First-principles data

r2SCAN+rVV10 gives Bi3GaSe6 (C2/m) a ΔH_f of -0.47 eV/atom. r²SCAN predicts that MgIn2Ga (P4/mmm) has a ΔH_f of -0.03 eV/atom. r²SCAN gives Sr4Pd (Pm-3m) a ΔH_f of -0.28 eV/atom. GGA-PBEsol gives Mg3BeO4 (P6_3mc) a ΔH_f of -2.66 eV/atom. r2SCAN+rVV10 gives Cs3RuO3 (Cmcm) a ΔH_f of -1.37 eV/atom. DFT-LDA gives Na2Li2SrP2 (R-3m) a ΔH_f of -0.74 eV/atom. AM05 predicts that CaAg2SnS4 (I222) has a ΔH_f of -0.66 eV/atom. DFT-LDA predicts that Ti2MoNi (Fm-3m) has a ΔH_f of -0.31 eV/atom.